Simulation summary

## BaCuB2O5 (space group C2)
r²SCAN+U results
remark: the magnetic order is undecided
magnetic moment: 1.00 μB per formula unit

## Mn4Ir4H (space group P4/mmm)
r2SCAN results
magnetic moment: 0.00 μB/formula unit

## SrMnSnS4 (space group Fdd2)
r²SCAN+rVV10 results
magnetic moment per formula unit: 0.00 μB

## monoclinic NiSO3F (space group P2_1/c, No. 14)
r2SCAN results
total magnetic moment per formula unit: 0.00 μB

## cubic CoAuAgIn (space group F-43m, No. 216)
PBEsol results
remark: not the ground state
magnetic moment per formula unit: 0.90 μB

## rhombohedral Pd2PbSn3 (space group R3m, No. 160)
r2SCAN results
total magnetic moment: 0.00 μB per formula unit

## Ir6BeSn5B (space group P-6)
r2SCAN results
total magnetic moment: 0.00 μB per formula unit

## L10 iron palladium
PBE results
net moment: 3.3 μB/formula unit

## hexagonal Zr3C2Sb (space group P6_3/mmc, No. 194)
r2SCAN results
total spin moment: 0.00 μB per formula unit

## monoclinic FePS3 (iron phosphorus trisulfide) (space group C2/m, No. 12)
BLYP results
remark: it relaxed far from the starting structure; in its own antiferromagnetic order
M_tot per f.u.: 0.00 μ_B

## orthorhombic Sc3Pt (space group Cmcm, No. 63)
r2SCAN results
magnetic moment per formula unit: 1.39 μB

## tetragonal Na4PbS4 (space group P-42_1c, No. 114)
r2SCAN results
net magnetic moment: 0.00 μB/formula unit

## monoclinic Cu2HfGeS4 (space group Cm, No. 8)
r2SCAN results
total spin moment: 0.00 μB per formula unit

## hexagonal CeAuSn (space group P6_3mc, No. 186)
PBEsol results
remark: other calculations of this phase find no net moment
magnetic moment: 0.99 μB/formula unit

## hexagonal CsDyS2 (space group P6_3/mmc, No. 194)
optB86b-vdW results
remark: 4f moments left out
magnetic moment: 0.00 μB per formula unit

## monoclinic KNa2HfF8 (space group P2/m, No. 10)
r2SCAN results
total magnetic moment per formula unit: 0.00 μB